r²SCAN predicts that ScYGeSe (R3m, No. 160) has a mean atoms-in-molecules (AIM) basin volume for Y of 15.8 Å³, a mean atoms-in-molecules (AIM) basin volume for Sc of 11.8 Å³, a mean atoms-in-molecules (AIM) basin volume for Ge of 32.5 Å³ and a mean atoms-in-molecules (AIM) basin volume for Se of 31.9 Å³.